Calculated properties

Crystal & Symmetry & Method & Result \\
\hline
Ca3Cm2Sb3O14 & P-1 & r2SCAN meta-GGA & mean Bader atomic volume of calcium 11.7 Å3; ⟨V_Bader⟩(Cm) 16.6 Å3; mean Bader atomic volume of antimony 9.0 Å3; mean Bader atomic volume of oxygen 14.0 Å3 \\
Ni3TeO8 & P2 & r2SCAN+U & mean Bader atomic volume of nickel 7.5 Å3; mean Bader atomic volume of tellurium 8.5 Å3; mean Bader atomic volume of oxygen 10.9 Å3 \\